- trigonal MnPo2 [P-3m1], double counting: fixed, kelvin: 600: r2SCAN+DMFT at 600 K with a fixed double counting relative DMFT spectral weight of the magnetic ions at the poorer gap edge (taken as 0 for no gap or a gap set by a wide band) 0.00 %
- tetragonal Ti2Mn4Al3 [I4/mmm], double counting: fixed, bands: pbesol, kelvin: 600: PBEsol+DMFT at 600 K with a fixed double counting relative DMFT spectral weight of the magnetic ions at the poorer gap edge (taken as 0 for no gap or a gap set by a wide band) 0.00 %, site-averaged persistent magnetic moment μ_Mn in DMFT 1.65 μB
- tetragonal Mn8Co [I4/mmm]: r2SCAN+DMFT at 600 K with a fixed double counting relative DMFT spectral weight of the magnetic ions at the poorer gap edge (taken as 0 for no gap or a gap set by a wide band) 0.00 %, site-averaged persistent magnetic moment μ_Mn in DMFT 3.04 μB
- orthorhombic CeCrN2 [Pnma], double counting: following, bands: pbesol, kelvin: 600: PBEsol+DMFT at 600 K with no 4f levels on trivalent Ce relative DMFT spectral weight of the magnetic ions at the poorer gap edge (taken as 0 for no gap or a gap set by a wide band) 0.00 %
- mcbirneyite (copper(II) orthovanadate): r2SCAN+DMFT at 600 K relative DMFT spectral weight of the magnetic ions at the poorer gap edge (taken as 0 for no gap or a gap set by a wide band) 42 %
- orthorhombic HfMnP [Pnma], double counting: fixed, bands: r2scan, kelvin: 600: r2SCAN+DMFT at 600 K with a fixed double counting relative DMFT spectral weight of the magnetic ions at the poorer gap edge (taken as 0 for no gap or a gap set by a wide band) 0.00 %
- tetragonal BaCr2As2 [I4/mmm]: r2SCAN+DMFT at 600 K with a fixed double counting relative DMFT spectral weight of the magnetic ions at the poorer gap edge (taken as 0 for no gap or a gap set by a wide band) 0.00 %
- tetragonal Ba3Fe2Sc2As2O5 [I4/mmm], double counting: fixed, bands: pbesol, kelvin: 600: PBEsol+DMFT at 600 K with a fixed double counting relative DMFT spectral weight of the magnetic ions at the poorer gap edge (taken as 0 for no gap or a gap set by a wide band) 0.00 %
- tetragonal TiVNi4Zn2Sb4 [P-42m], j: 0.45, double counting: fixed, bands: pbesol, kelvin: 600: PBEsol+DMFT at 600 K with J = 0.45 eV and a fixed double counting relative DMFT spectral weight of the magnetic ions at the poorer gap edge (taken as 0 for no gap or a gap set by a wide band) 0.00 %
- CoPd11Tl12 [Fmmm], double counting: fixed, bands: r2scan, kelvin: 600: r2SCAN+DMFT at 600 K with a fixed double counting relative DMFT spectral weight of the magnetic ions at the poorer gap edge (taken as 0 for no gap or a gap set by a wide band) 0.00 %
- cubic Fe6Ga2B [Fm-3m], double counting: fixed, bands: pbesol, kelvin: 600: PBEsol+DMFT at 600 K with a fixed double counting relative DMFT spectral weight of the magnetic ions at the poorer gap edge (taken as 0 for no gap or a gap set by a wide band) 0.00 %, site-averaged persistent magnetic moment μ_Fe in DMFT 1.40 μB
- tetragonal VPd5 [I41/amd], double counting: fixed, bands: pbesol, kelvin: 600: PBEsol+DMFT at 600 K with a fixed double counting relative DMFT spectral weight of the magnetic ions at the poorer gap edge (taken as 0 for no gap or a gap set by a wide band) 0.00 %
- tetragonal MnNi2 [P4/mmm], double counting: fixed, bands: pbesol, kelvin: 600: PBEsol+DMFT at 600 K with a fixed double counting relative DMFT spectral weight of the magnetic ions at the poorer gap edge (taken as 0 for no gap or a gap set by a wide band) 0.00 %
- hexagonal TlNbSe2 [P-6m2]: r2SCAN+DMFT at 600 K with a fixed double counting relative DMFT spectral weight of the magnetic ions at the poorer gap edge (taken as 0 for no gap or a gap set by a wide band) 0.00 %
- tetragonal Ca2LuY2Co5C5 [P-4m2], double counting: fixed, bands: r2scan, kelvin: 600: r2SCAN+DMFT at 600 K with a fixed double counting relative DMFT spectral weight of the magnetic ions at the poorer gap edge (taken as 0 for no gap or a gap set by a wide band) 0.00 %
- orthorhombic Nb5Pd [Cmmm]: r2SCAN+DMFT at 600 K with a fixed double counting relative DMFT spectral weight of the magnetic ions at the poorer gap edge (taken as 0 for no gap or a gap set by a wide band) 0.00 %
- SrV10O15 [Cmce], double counting: fixed, bands: r2scan, kelvin: 600: r2SCAN+DMFT at 600 K with a fixed double counting relative DMFT spectral weight of the magnetic ions at the poorer gap edge (taken as 0 for no gap or a gap set by a wide band) 0.00 %
- orthorhombic Mn5Os3 [Cmmm]: r2SCAN+DMFT at 600 K with a fixed double counting relative DMFT spectral weight of the magnetic ions at the poorer gap edge (taken as 0 for no gap or a gap set by a wide band) 0.00 %
- HfMoCo4Al2 [P4/mmm], double counting: fixed, bands: pbesol, kelvin: 600: PBEsol+DMFT at 600 K with a fixed double counting relative DMFT spectral weight of the magnetic ions at the poorer gap edge (taken as 0 for no gap or a gap set by a wide band) 0.00 %